Calculated properties

monoclinic BaFe(PO4)2 [No. 12]
functional: DFT-HSE06
largest absolute integrated magnetization in any Fe atomic sphere: 3.68 μB

Na2CuScF7 [Pnma]
functional: DFT-HSE06
largest absolute integrated magnetization in any Cu atomic sphere: 0.83 μB

RbCeF4 [Pnma]
functional: DFT-HSE06
largest absolute integrated magnetization in any Ce atomic sphere: 0.94 μB

K2Na(O2)4 [P-1]
functional: DFT-HSE06
largest absolute integrated magnetization in any O atomic sphere: 0.48 μB

Tl2MoBr4Cl2 [C2/m]
functional: DFT-HSE06
largest absolute integrated magnetization in any Mo atomic sphere: 1.38 μB

orthorhombic Sr2BiFeO5 [No. 36]
functional: DFT-HSE06
largest absolute integrated magnetization in any Fe atomic sphere: 3.71 μB
largest absolute integrated magnetization in any O atomic sphere: 0.23 μB

Sr2CrRuO6 [C2/m]
functional: DFT-HSE06
largest absolute integrated magnetization in any Cr atomic sphere: 2.33 μB
largest absolute integrated magnetization in any Ru atomic sphere: 1.57 μB
largest absolute integrated magnetization in any O atomic sphere: 0.11 μB

monoclinic K3WBr2Cl6 [No. 12]
functional: DFT-HSE06
largest absolute integrated magnetization in any W atomic sphere: 0.61 μB

orthorhombic K3TiF8 [No. 63]
functional: DFT-HSE06
largest absolute integrated magnetization in any F atomic sphere: 0.48 μB

CsNiInF6 [Imma]
functional: DFT-HSE06
largest absolute integrated magnetization in any Ni atomic sphere: 1.75 μB

monoclinic K3Ni2O4 [No. 11]
functional: DFT-HSE06
largest absolute integrated magnetization in any Ni atomic sphere: 0.80 μB
largest absolute integrated magnetization in any O atomic sphere: 0.10 μB

triclinic C12H14Cu3N16O6 [No. 2]
functional: DFT-HSE06
largest absolute integrated magnetization in any Cu atomic sphere: 0.74 μB

triclinic Li2Ni3O6 [No. 2]
functional: DFT-HSE06
largest absolute integrated magnetization in any Ni atomic sphere: 0.89 μB
largest absolute integrated magnetization in any O atomic sphere: 0.14 μB

rhombohedral BaFe2Nb2(PO4)6 [No. 146]
functional: DFT-HSE06
largest absolute integrated magnetization in any Fe atomic sphere: 4.11 μB

Zn2CoF6 [R3]
functional: DFT-HSE06
largest absolute integrated magnetization in any Co atomic sphere: 2.64 μB

CaFe2CmO6 [P-1]
functional: DFT-HSE06
magnitude of the largest Cm magnetic moment within an atomic sphere: 6.43 μB
largest absolute integrated magnetization in any Fe atomic sphere: 3.90 μB